Computed values

Hf6MnGe2 in #189 by DFT-r2SCAN -> E above hull 63 meV per atom, cohesion energy 5.91 eV atom⁻¹, DOS at E_F 0.53 per eV per atom, unenhanced Sommerfeld coefficient γ 11.25 mJ/(mol K²), volumetric mass density 12.13 g/cm³, formation energy with SOC -0.451 eV atom⁻¹